compound	space group	case	functional	remark	result
Hg5Cd12SnSe6S12	Cm	(010) surface	r2SCAN+rVV10	-	surface formation energy 0.3 J m-2
FeC6O4Cl2·3H2O	C2/c	-	r2SCAN + SOC	-	MAE/V 0.35 MJ/m³; magnetic anisotropy ΔE 0.51 meV per magnetic atom; anisotropy field B_a 4.4 T; hardness parameter κ 3.30; upper limit of the energy product 8 kJ/m³; spin magnetization 0.20 T
hexagonal C(0001) on a BaSi2O5(100) substrate	-	-	r2SCAN+rVV10 with HSE06 band edges	this method failed a lab check: a barrier's change between two metals on one substrate	n-SBH 5.01 eV; p-SBH 1.67 eV
2H-MoS2	P63/mmc	Mo vacancy	hybrid DFT (HSE06)	v_Mo(-3) may not be converged	net spin magnetic moment m_s at defect charge -3 1 μB
Y3AlN4	R3m	-	LAK	-	computed direct band gap 2.930 eV
Cs3PbCd2Br9	P-3m1	-	r2SCAN+rVV10	-	computed bandgap 1.8 eV
silver(II) hexafluoroantimonate	P-1	-	r2SCAN+rVV10	-	K/μ 2.29; longitudinal elastic wave velocity (v_l) 2.85 km/s; shear sound velocity 1.50 km/s; mean sound velocity v_m 1.68 km/s; Debye temperature T_D 209 K; amorphous limit of the lattice thermal conductivity 0.57 W/(m·K)
KCaAsO4	Cmcm	-	DFT (r2SCAN)	-	shortest As–O bond length 1.67 Å; shortest Ca–O bond length 2.28 Å; shortest K–O bond length 2.59 Å
Sm2MgGe2	P4/mbm	-	DFT (r2SCAN)	-	avg. Bader vol. (Sm) 21.2 Å³; avg. Bader vol. (Mg) 13.5 Å³; avg. Bader vol. (Ge) 30.9 Å³
Ca2SeS	P4/mmm	at 300 K	DFT (r2SCAN)	-	κ_ph 13 W/(m·K); lattice thermal conductivity κ_l in the absence of isotopic disorder 13 W/(m·K); lattice thermal conductivity of a polycrystal with 100 nm grains 7.5 W/(m·K); phononic thermal diffusivity 7.9 mm²/s; constant-volume volumetric heat capacity ρc_v 1.58 MJ/(m³ K); heat-capacity-weighted mean anharmonic linewidth relative to frequency (%) 0.98
Lu2MgFeO6	P-1	-	r2SCAN+U	-	computed bandgap 1.0 eV
SrZnB2O5	C2/c	-	r2SCANh	-	electronic contribution to the dielectric constant 3.02; minimum optical phonon frequency at q = 0 68 cm⁻¹; top of the phonon spectrum at Γ with the LO–TO correction applied 1487 cm⁻¹
P6/mmm TaB2(10-11) on Pnma BeAl2O4(010)	-	-	r2SCAN+rVV10 with HSE06 band edges	this method failed a lab check: a barrier's change between two metals on one substrate	n-SBH 3.63 eV; p-SBH 4.77 eV
CsRuP2O7	C2	-	DFT (r2SCAN)	-	300 K effective density of valence-band states N_V 3.8e+20 per cm³; spacing between the uppermost valence band and the next one of like spin 0.09 eV; energy spacing ΔE between the α- and β-spin valence-band tops 0.34 eV
olivine-type Mg2SiS4	-	V(Si) center, in the growth that favours it most	r2SCAN with HSE06 band edges	further charges may be stable	energy of defect formation with the Fermi level at the gap centre 2.37 eV
CaFe2O2(PO4)2	Fddd	-	r2SCAN+U	-	average Ca Bader charge 1.69 e; average Fe Bader charge 2.04 e; average P Bader charge 3.89 e; average O Bader charge -1.35 e
Cs2Pt3S4	Fmmm	Cl(S) center, 1 in 16	HISS	doubtful	computed largest E_g near the Fermi energy 1.139 eV
CsRb2CdH5	I4/mcm	Ba on Cs's site	r2SCAN with HSE06 band edges	-	E_ZPL (hole capture, initial charge 0) 3.44 eV; Franck–Condon shift for hole capture at charge 0 0.44 eV; average phonon energy ⟨ħω⟩ for hole trapping at a defect of charge 0 59 meV; classical hole capture barrier (q = 0) 5.07 eV; E_em (radiative h⁺ capture, initial charge 0) 3.00 eV; photoluminescence linewidth at 300 K for recombination of a valence-band hole with the defect in charge state 0 0.42 eV
Sr2Bi2O5	P2_1/c	-	DFT (r2SCAN)	-	n(Bi 6s) per atom summed over filled states 1.6; bismuth 6s band centre (filled states only, valence band top at zero) -8.52 eV; n(Bi 6p) per atom summed over filled states 1.6; bismuth 6p band centre (filled states only, valence band top at zero) -3.42 eV; n(O 2p) per atom summed over filled states 5.1; oxygen 2p band centre (filled states only, valence band top at zero) -2.14 eV
TaV2O6	P1	-	r2SCAN+U	-	electron DOS effective mass 5.5 m0; N_c at 300 K 3.2e+20 per cm³; CB1–CB2 separation within the CBM spin channel 0.20 eV; hole effective mass 23 m0; valence-band density-of-states effective mass 20 m0; 300 K effective density of valence-band states N_V 2.2e+21 per cm³
Co2CrS4	Imma	-	DFT (r2SCAN)	-	C44 59.4 GPa; C55 55.1 GPa; C66 44.1 GPa
Pmc21 ScAlN2(110) [wurtzite (10-10)] on P-421m AgYTe2(100), fit 2	-	-	r2SCAN+rVV10 with HSE06 band edges	-	band offset VBM(ScAlN2) − VBM(AgYTe2) -1.60 eV; band offset CBM(ScAlN2) − CBM(AgYTe2) 1.17 eV
LaZrTe3	C2/m	-	r2SCAN+SOC	-	D(E) averaged from about 0.4 eV below to about 0.4 eV above E_F 0.527 states/eV per atom
NbAl	P2_1/m	-	HSEsol	-	D(E) averaged from about 0.2 eV below to about 0.2 eV above E_F 0.384 states/eV per atom; mean Fermi velocity ⟨v_F⟩ 5.493 10⁵ m/s